formula	space group	method	result
tetragonal MgNiGa	I4mm, no. 107	LDA	conventional cell volume (6 atoms) 83.14 Å³
hexagonal titanium aluminum carbide 312	P63/mmc, no. 194	PBEsol	conventional cell volume (Z = 2) 149.4 Å³; volume per atom 12.45 Å³